First-principles data

When monoclinic barium iron scandium oxide Ba2FeScO5 (space group P2_1/m, no. 11) (600 K) is calculated with r2SCAN+U, the frequency below which heat is carried in 100 nm grains (50%) is 60 cm-1 and the frequency below which heat is carried in 100 nm grains (90%) is 326 cm-1.